Simulation summary

DFT (r2SCAN) gives BaMg3Ga2 in #12 an electronic DOS at the Fermi energy of 0.43 per eV per atom.

DFT (r2SCAN) gives Hf6TaIn5 in Cmmm an electronic DOS at the Fermi energy of 0.58 per eV per atom.

DFT (r2SCAN) gives Y3Pd3Zn in #63 an electronic DOS at the Fermi energy of 0.66 per eV per atom.

DFT (r2SCAN) predicts that Cu3Se8 in #148 has an electronic DOS at the Fermi energy of 0.77 per eV per atom.

DFT (r2SCAN) gives Co2CuGa3 in P4/mmm an electronic DOS at the Fermi energy of 0.30 per eV per atom.

DFT (r2SCAN) predicts that ScMo2 in #194 has an electronic DOS at the Fermi energy of 1.07 per eV per atom.

DFT (r2SCAN) predicts that MoMn8Ru3 in #156 has an electronic DOS at the Fermi energy of 0.81 per eV per atom.

DFT (r2SCAN) predicts that Ca2Mg3Cu2Ga in Cm has an electronic DOS at the Fermi energy of 0.34 per eV per atom.

DFT (r2SCAN) gives NbCrNi in Amm2 an electronic DOS at the Fermi energy of 0.96 per eV per atom.

DFT (r2SCAN) gives Ti6O in #163 an electronic DOS at the Fermi energy of 0.53 per eV per atom.

DFT (r2SCAN) predicts that Rh2FeAl in #123 has an electronic DOS at the Fermi energy of 0.38 per eV per atom.

DFT (r2SCAN) gives ordered In0.5Ga2.5Sn2 in #123 an electronic DOS at the Fermi energy of 0.46 per eV per atom.